DFT results

r2SCAN+rVV10 gives germanium-antimony-tellurium glass (25 at.% Ge, 15 at.% Sb and 60 at.% Te) (remark: a learned potential made the glass) a mass density of 5.585 g/cm³, a modulus of elasticity of 21.958 GPa, a mean coordination number ⟨r⟩ of 2.726, an avg. bond length of 2.756 Å and a formation energy E$_{f}$ of 0.033 eV/atom.

r2SCAN meta-GGA gives the (11-22) facet of ZrGa$_{2}$Ba$_{3}$O$_{8}$ (P-3m1) (outermost layer Ga, subsurface BaO, from the bulk band edges) a CBM depth below vacuum of 0.32 eV.

Experiment gives CuGaSe2 (I-42d) a band gap of 1.73 eV (chalcopyrite, low temperature). MS-PBEl predicts that chalcopyrite CuGaSe2 (I-42d) has a computed smallest direct gap of 0.272 eV.

r2SCAN+rVV10 with HSE06 band edges gives the cubic BaS(100)/tetragonal FeGa$_{3}$(001) interface a VBO (BaS − FeGa$_{3}$) of -1.68 eV and a CBO (BaS − FeGa$_{3}$) of 0.463 eV.

r2SCAN+rVV10 predicts that Sc$_{2}$RbCl$_{6}$ (C2/m) has a formation energy of -2.42 eV/atom.

r2SCAN+rVV10 predicts that ordered Rb$_{0.5}$K$_{1.5}$AgBi (Pm) has an average atomic basin volume of rubidium from Bader analysis of 31.1 Å³, an average atomic basin volume of potassium from Bader analysis of 25.0 Å³, an average atomic basin volume of silver from Bader analysis of 35.4 Å³ and an average atomic basin volume of bismuth from Bader analysis of 54.4 Å³.

r2SCAN meta-GGA predicts that NbZrN$_{2}$ (Pbcm) has a Zr 4d contribution to N(E$_{F}$) in states per eV per Zr atom of 0.43, a Nb 4d contribution to N(E$_{F}$) in states per eV per Nb atom of 0.61 and a N 2p contribution to N(E$_{F}$) in states per eV per N atom of 0.080.

PBEsol on HSE06 bands + spin-orbit coupling gives conduction electrons in tetragonal WSrO$_{4}$ (remark: The conductivity mass isn't shown to be converged with the carriers' mesh of wavevectors; Along at least one direction, the mobility isn't converged; The power factor isn't converged with the carriers' mesh of wavevectors; At their thermal speed the carriers would travel less than 0.5 nm between collisions, so transport in bands, which the calculation assumes, doesn't hold) a drift mobility at 300 K of 2.4 cm² V⁻¹ s⁻¹, a weighted mobility (T = 300 K) of 17 cm² V⁻¹ s⁻¹, a diffusivity at 300 K of 0.062 cm²/s, a carrier momentum relaxation time τ$_{m}$ at T = 300 K of 4.6 fs, a 300 K effective mass for conductivity calculations of 3.4 m₀ and a total DOS mass m$_{d}$* at T = 300 K of 3.7 m₀.